{"compound": "hexagonal ScMoCrMn3", "space_group": "P6_3mc", "system": "double counting: fixed, bands: r2scan, kelvin: 600", "method": "r2SCAN+DMFT at 600 K with a fixed double counting", "proportion of states on the magnetic ions at the poorer edge of the DMFT band gap, defined as 0 if the gap is absent or set by a broad band [%]": 0.00}
{"compound": "tetragonal Fe3Ni2", "space_group": "P4/mmm", "method": "PBEsol+DMFT at 600 K with a fixed double counting", "proportion of states on the magnetic ions at the poorer edge of the DMFT band gap, defined as 0 if the gap is absent or set by a broad band [%]": 0.00, "mean long-time local moment on iron in dynamical mean-field theory [Bohr magnetons]": 2.02}
{"compound": "cubic AcNiO3", "space_group": "Pm-3m", "system": "double counting: following, kelvin: 600", "method": "r2SCAN+DMFT at 600 K", "proportion of states on the magnetic ions at the poorer edge of the DMFT band gap, defined as 0 if the gap is absent or set by a broad band [%]": 0.00}
{"compound": "cubic Fe11Co2Pd3", "space_group": "Pm-3m", "system": "double counting: fixed, bands: r2scan, kelvin: 600", "method": "r2SCAN+DMFT at 600 K with a fixed double counting", "proportion of states on the magnetic ions at the poorer edge of the DMFT band gap, defined as 0 if the gap is absent or set by a broad band [%]": 0.00, "mean long-time local moment on iron in dynamical mean-field theory [Bohr magnetons]": 2.28}
{"compound": "orthorhombic MgFeRu", "space_group": "Imma", "system": "double counting: fixed, bands: pbesol, kelvin: 600", "method": "PBEsol+DMFT at 600 K with a fixed double counting", "proportion of states on the magnetic ions at the poorer edge of the DMFT band gap, defined as 0 if the gap is absent or set by a broad band [%]": 0.00}
{"compound": "ε-TaN", "space_group": "P-62m", "method": "r2SCAN+DMFT at 600 K", "proportion of states on the magnetic ions at the poorer edge of the DMFT band gap, defined as 0 if the gap is absent or set by a broad band [%]": 0.00}
{"compound": "tetragonal CaCoN", "space_group": "P4_2/mmc", "system": "double counting: following, bands: r2scan, kelvin: 600", "method": "r2SCAN+DMFT at 600 K", "proportion of states on the magnetic ions at the poorer edge of the DMFT band gap, defined as 0 if the gap is absent or set by a broad band [%]": 0.00}
{"compound": "monoclinic Fe3Sn4", "space_group": "C2/m", "method": "r2SCAN+DMFT at 600 K with a fixed double counting", "proportion of states on the magnetic ions at the poorer edge of the DMFT band gap, defined as 0 if the gap is absent or set by a broad band [%]": 0.00}